Compound & Symmetry & System & Method & Remark & Calculated band gap [eV] & measured \\
\hline
InGa$_2$BP$_4$ & R3m, #160 & - & GW (G0W0@r²SCAN) & - & 0.9 & - \\
Mg2P3I & R-3m & - & hybrid DFT (HSE06) & - & 2.7 & - \\
BaTeSe$_3$ & P2$_1$/m, #11 & - & hybrid DFT (HSE06) & - & 1.4 & - \\
In5GaSb6 & P-4m2 & - & LAK & - & 0.2 & - \\
Sc$_2$SCl$_2$ & P$\bar{3}$m1, #164 & - & r²SCAN+rVV10 & - & 0.0 & - \\
C$_8$H$_6$F$_3$N$_5$O$_2$ & P$\bar{1}$, #2 & - & hybrid DFT (HSE06) & - & 4.3 & - \\
calomel (HgCl) & - & geometry optimized at the r²SCAN+rVV10 level & G0W0@r²SCAN & - & 4.0 & band gap 3.5 eV \\
demicheleite-(Cl) (BiSCl) & Pnma, #62 & - & HSE06, corrected for spin-orbit coupling & it relaxed far from the starting structure & 1.9 & band gap 1.89 eV (SbSI type) \\